Calculations on ZrTaSi2 (R-3m) with PBEsol yield an E_f of -0.44 eV per atom. Calculations on Ge2Te3 (P1) with r2SCAN+rVV10 yield an E_f of -0.04 eV per atom. Calculations on ThZrF8 (P-4) with r2SCAN yield an E_f of -4.22 eV per atom. Calculations on CaNiN (P-6m2) with r2SCAN yield an E_f of -0.60 eV per atom. Calculations on Mg3Ru (P4/mmm) with r2SCAN yield an E_f of 0.05 eV per atom. Calculations on Cs3SbSe4 (I-43m) (no spin) with PBE yield an E_f of -0.88 eV per atom. Calculations on B2 TiPt (Pm-3m) with r2SCAN yield an E_f of -0.84 eV per atom. With r2SCAN, we obtain for SrBe3O4 (R3) an E_f of -2.91 eV per atom. With r2SCAN, we obtain for K2NiO3 (Cmcm) an E_f of -1.23 eV per atom. With r2SCAN+U+rVV10, we obtain for LiMnO(AsO4) (P-1) an E_f of -1.78 eV per atom. Experimentally, CrCl3 (C2/m) has a formation enthalpy of -570.3 kJ/mol, or -1.478 eV/atom (monoclinic, 298 K). With r2SCAN+rVV10, we obtain for CrCl3 (C2/m) an E_f of -1.59 eV per atom. In experiments on SiO2 (alpha quartz, P3121), the formation enthalpy is -910.94 kJ/mol, or -3.1471 eV/atom. Calculations on beta-cristobalite SiO2 (I-42d) with LDA yield an E_f of -3.14 eV per atom. With PBE+D3, we obtain for CNSeCl (Pnma) an E_f of 0.32 eV per atom. Calculations on Cs4Rb2(O2)3 (Immm) with r2SCAN yield an E_f of -1.13 eV per atom. Experiment gives ThSi2 (P6/mmm) a formation enthalpy of -174.1 kJ/mol (hexagonal, 298 K). Calculations on ThSi2 (P6/mmm) with r2SCAN yield an E_f of -0.62 eV per atom. Calculations on Cs7Li2Si2O8 (P-1) with PBE yield an E_f of -1.94 eV per atom. With rev-vdW-DF2, we obtain for RbLi3I4 (Pm-3m) an E_f of -1.43 eV per atom. Calculations on WMo2VS8 (Imm2) with rev-vdW-DF2 yield an E_f of -1.02 eV per atom. Calculations on KBeF3 (Pm-3m) with r2SCAN yield an E_f of -3.10 eV per atom. With r2SCAN+U+rVV10, we obtain for CoCrI4 (Pc) an E_f of -0.41 eV per atom. Calculations on Ca2BC2N2(CN) (R3m) with r2SCAN yield an E_f of -0.29 eV per atom. Calculations on Ba2AsI (R-3m) with r2SCAN+rVV10 yield an E_f of -1.76 eV per atom. When PdSi (Pnma) is measured, the formation enthalpy is -57.7 kJ/mol (298 K). Calculations on MnP-type PdSi (Pnma) with PBE yield an E_f of -0.54 eV per atom. With r2SCAN, we obtain for SrPt2Sb2 (P4/nmm) an E_f of -0.85 eV per atom.